{"compound": "MgZr4Pd", "space_group": "P4/mmm, No. 123", "method": "r2SCAN", "states at the Fermi level per eV per atom of its element (Zr 4d)": 0.84, "states at the Fermi level per eV per atom of its element (Pd 4d)": 0.23}
{"compound": "Ti4Mo2In3C3", "space_group": "C2/c, No. 15", "method": "r2SCAN", "states at the Fermi level per eV per atom of its element (Ti 3d)": 0.66, "states at the Fermi level per eV per atom of its element (Mo 4d)": 0.73, "states at the Fermi level per eV per atom of its element (In 5s)": 0.012, "states at the Fermi level per eV per atom of its element (In 5p)": 0.13, "states at the Fermi level per eV per atom of its element (C 2p)": 0.054}
{"compound": "Nb5AlAs2", "space_group": "I4/mcm", "method": "r2SCAN", "states at the Fermi level per eV per atom of its element (Nb 4d)": 0.64, "states at the Fermi level per eV per atom of its element (Al 3p)": 0.14, "states at the Fermi level per eV per atom of its element (As 4s)": 0.011, "states at the Fermi level per eV per atom of its element (As 4p)": 0.089}
{"compound": "Sc6AgC3", "space_group": "P21/m, No. 11", "method": "r2SCAN", "states at the Fermi level per eV per atom of its element (Sc 3d)": 0.80, "states at the Fermi level per eV per atom of its element (Ag 4d)": 0.049, "states at the Fermi level per eV per atom of its element (C 2p)": 0.081}
{"compound": "Pt2Te", "space_group": "P63/mmc, No. 194", "method": "r2SCAN", "states at the Fermi level per eV per atom of its element (Pt 5d)": 0.37, "states at the Fermi level per eV per atom of its element (Te 5s)": 0.070, "states at the Fermi level per eV per atom of its element (Te 5p)": 0.39}
{"compound": "Ca2RhSi", "space_group": "R3m, No. 160", "method": "r2SCAN+rVV10", "states at the Fermi level per eV per atom of its element (Ca 3d)": 0.38, "states at the Fermi level per eV per atom of its element (Rh 4d)": 0.56, "states at the Fermi level per eV per atom of its element (Si 3p)": 0.83}
{"compound": "Y2PdAl6Si4", "space_group": "R-3m, No. 166", "method": "r2SCAN", "states at the Fermi level per eV per atom of its element (Y 4d)": 0.43, "states at the Fermi level per eV per atom of its element (Pd 4d)": 0.063, "states at the Fermi level per eV per atom of its element (Al 3p)": 0.14, "states at the Fermi level per eV per atom of its element (Si 3p)": 0.12}
{"compound": "TaV3Se8", "space_group": "R-3m, No. 166", "method": "r2SCAN+rVV10", "states at the Fermi level per eV per atom of its element (Ta 5d)": 0.16, "states at the Fermi level per eV per atom of its element (V 3d)": 0.93, "states at the Fermi level per eV per atom of its element (Se 4p)": 0.18}
{"compound": "HfTi2Mo", "space_group": "Immm, No. 71", "method": "r2SCAN", "states at the Fermi level per eV per atom of its element (Hf 5d)": 0.69, "states at the Fermi level per eV per atom of its element (Ti 3d)": 1.07, "states at the Fermi level per eV per atom of its element (Mo 4d)": 0.52}
{"compound": "Ba3SrPt", "space_group": "C2/m, No. 12", "method": "r2SCAN+rVV10", "states at the Fermi level per eV per atom of its element (Ba 5d)": 0.63, "states at the Fermi level per eV per atom of its element (Sr 4d)": 0.49, "states at the Fermi level per eV per atom of its element (Pt 5d)": 0.033}
{"compound": "VFe3Rh4", "space_group": "Pmma, No. 51", "method": "r2SCAN", "states at the Fermi level per eV per atom of its element (V 3d)": 1.44, "states at the Fermi level per eV per atom of its element (Fe 3d)": 0.92, "states at the Fermi level per eV per atom of its element (Rh 4d)": 0.38}
{"compound": "Mn2Au6In", "space_group": "C2/m, No. 12", "method": "r2SCAN", "states at the Fermi level per eV per atom of its element (Mn 3d)": 0.38, "states at the Fermi level per eV per atom of its element (Au 5d)": 0.071, "states at the Fermi level per eV per atom of its element (In 5s)": 0.12, "states at the Fermi level per eV per atom of its element (In 5p)": 0.45}
{"compound": "Li3PaPu2Se6", "space_group": "C2/m, No. 12", "method": "r2SCAN", "states at the Fermi level per eV per atom of its element (Pa 6d)": 0.32, "states at the Fermi level per eV per atom of its element (Pa 5f)": 0.72, "states at the Fermi level per eV per atom of its element (Pu 6d)": 0.18, "states at the Fermi level per eV per atom of its element (Pu 5f)": 3.34, "states at the Fermi level per eV per atom of its element (Se 4p)": 0.029}
{"compound": "AuPb2", "space_group": "I4/mcm", "method": "r2SCAN", "states at the Fermi level per eV per atom of its element (Au 5d)": 0.073, "states at the Fermi level per eV per atom of its element (Pb 6s)": 0.040, "states at the Fermi level per eV per atom of its element (Pb 6p)": 0.39}
{"compound": "Sr2Ir3Sn5", "space_group": "Ibam, No. 72", "method": "r2SCAN", "states at the Fermi level per eV per atom of its element (Sr 4d)": 0.35, "states at the Fermi level per eV per atom of its element (Ir 5d)": 0.49, "states at the Fermi level per eV per atom of its element (Sn 5s)": 0.039, "states at the Fermi level per eV per atom of its element (Sn 5p)": 0.33}
{"compound": "CeMn2Al10", "space_group": "Cmcm, No. 63", "method": "r2SCAN", "states at the Fermi level per eV per atom of its element (Ce 5d)": 0.48, "states at the Fermi level per eV per atom of its element (Ce 4f)": 1.96, "states at the Fermi level per eV per atom of its element (Mn 3d)": 0.88, "states at the Fermi level per eV per atom of its element (Al 3p)": 0.18}
{"compound": "TmPt2Si2", "space_group": "I4/mmm", "method": "r2SCAN", "states at the Fermi level per eV per atom of its element (Tm 5d)": 0.62, "states at the Fermi level per eV per atom of its element (Pt 5d)": 0.50, "states at the Fermi level per eV per atom of its element (Si 3p)": 0.34}
{"compound": "CrFe6Ge", "space_group": "Pm-3", "method": "r2SCAN", "states at the Fermi level per eV per atom of its element (Cr 3d)": 0.62, "states at the Fermi level per eV per atom of its element (Fe 3d)": 0.52, "states at the Fermi level per eV per atom of its element (Ge 4s)": 0.028, "states at the Fermi level per eV per atom of its element (Ge 4p)": 0.28}
{"compound": "BaAu2Zn", "space_group": "Pnma", "method": "r2SCAN", "states at the Fermi level per eV per atom of its element (Ba 5d)": 0.62, "states at the Fermi level per eV per atom of its element (Au 5d)": 0.047, "states at the Fermi level per eV per atom of its element (Zn 3d)": 0.006}
{"compound": "Hf2ZrSb", "space_group": "Cmcm, No. 63", "method": "r2SCAN", "states at the Fermi level per eV per atom of its element (Hf 5d)": 0.65, "states at the Fermi level per eV per atom of its element (Zr 4d)": 0.54, "states at the Fermi level per eV per atom of its element (Sb 5s)": 0.012, "states at the Fermi level per eV per atom of its element (Sb 5p)": 0.046}
{"compound": "Cu2Ge2As3P", "space_group": "C2", "method": "r2SCAN", "states at the Fermi level per eV per atom of its element (Cu 3d)": 0.38, "states at the Fermi level per eV per atom of its element (Ge 4s)": 0.022, "states at the Fermi level per eV per atom of its element (Ge 4p)": 0.14, "states at the Fermi level per eV per atom of its element (As 4s)": 0.027, "states at the Fermi level per eV per atom of its element (As 4p)": 0.70, "states at the Fermi level per eV per atom of its element (P 3p)": 0.53}
{"compound": "BaPdGa", "space_group": "P213, No. 198", "method": "r2SCAN", "states at the Fermi level per eV per atom of its element (Ba 5d)": 0.62, "states at the Fermi level per eV per atom of its element (Pd 4d)": 0.20, "states at the Fermi level per eV per atom of its element (Ga 4s)": 0.060, "states at the Fermi level per eV per atom of its element (Ga 4p)": 0.85}
{"compound": "CaIn2SnBi2", "space_group": "Pmc21, No. 26", "method": "r2SCAN+rVV10", "states at the Fermi level per eV per atom of its element (Bi 6p)": 0.29}
{"compound": "Ti3SbN", "space_group": "C2/m", "method": "r2SCAN", "states at the Fermi level per eV per atom of its element (Ti 3d)": 0.82, "states at the Fermi level per eV per atom of its element (Sb 5s)": 0.018, "states at the Fermi level per eV per atom of its element (Sb 5p)": 0.11, "states at the Fermi level per eV per atom of its element (N 2p)": 0.050}
{"compound": "In2USnTe4", "space_group": "P2/m, No. 10", "method": "r2SCAN+rVV10", "states at the Fermi level per eV per atom of its element (In 5s)": 0.23, "states at the Fermi level per eV per atom of its element (In 5p)": 0.054, "states at the Fermi level per eV per atom of its element (U 6d)": 0.24, "states at the Fermi level per eV per atom of its element (U 5f)": 1.51, "states at the Fermi level per eV per atom of its element (Sn 5s)": 0.079, "states at the Fermi level per eV per atom of its element (Sn 5p)": 0.096}
{"compound": "AgNiTc2O8", "space_group": "C2/m, No. 12", "method": "r2SCAN+U", "states at the Fermi level per eV per atom of its element (Ag 4d)": 0.042, "states at the Fermi level per eV per atom of its element (Ni 3d)": 0.39, "states at the Fermi level per eV per atom of its element (Tc 4d)": 0.96, "states at the Fermi level per eV per atom of its element (O 2p)": 0.21}
{"compound": "Fe3Ga4", "space_group": "C2/m, No. 12", "method": "r2SCAN", "states at the Fermi level per eV per atom of its element (Fe 3d)": 0.54, "states at the Fermi level per eV per atom of its element (Ga 4s)": 0.029, "states at the Fermi level per eV per atom of its element (Ga 4p)": 0.16}
{"compound": "Rh2VIn", "space_group": "I4/mmm, No. 139", "method": "r2SCAN", "states at the Fermi level per eV per atom of its element (Rh 4d)": 0.39, "states at the Fermi level per eV per atom of its element (V 3d)": 1.00, "states at the Fermi level per eV per atom of its element (In 5s)": 0.025, "states at the Fermi level per eV per atom of its element (In 5p)": 0.24}
{"compound": "Bi3Sb2", "space_group": "Cm", "method": "r2SCAN+rVV10", "states at the Fermi level per eV per atom of its element (Bi 6s)": 0.005, "states at the Fermi level per eV per atom of its element (Bi 6p)": 0.016, "states at the Fermi level per eV per atom of its element (Sb 5s)": 0.002, "states at the Fermi level per eV per atom of its element (Sb 5p)": 0.036}
{"compound": "AuNb8Se20", "space_group": "C2/m, No. 12", "method": "r2SCAN+rVV10", "states at the Fermi level per eV per atom of its element (Au 5d)": 0.027, "states at the Fermi level per eV per atom of its element (Nb 4d)": 0.80, "states at the Fermi level per eV per atom of its element (Se 4p)": 0.12}
{"compound": "AuGeTe4", "space_group": "C2/m, No. 12", "method": "r2SCAN+rVV10", "states at the Fermi level per eV per atom of its element (Au 5d)": 0.17, "states at the Fermi level per eV per atom of its element (Ge 4s)": 0.14, "states at the Fermi level per eV per atom of its element (Ge 4p)": 0.17, "states at the Fermi level per eV per atom of its element (Te 5s)": 0.023, "states at the Fermi level per eV per atom of its element (Te 5p)": 0.54}
{"compound": "Ca2Rh5Ga2Sn", "space_group": "P4/mbm", "method": "r2SCAN", "states at the Fermi level per eV per atom of its element (Ca 3d)": 0.13, "states at the Fermi level per eV per atom of its element (Rh 4d)": 0.37, "states at the Fermi level per eV per atom of its element (Ga 4s)": 0.009, "states at the Fermi level per eV per atom of its element (Ga 4p)": 0.19, "states at the Fermi level per eV per atom of its element (Sn 5s)": 0.005, "states at the Fermi level per eV per atom of its element (Sn 5p)": 0.22}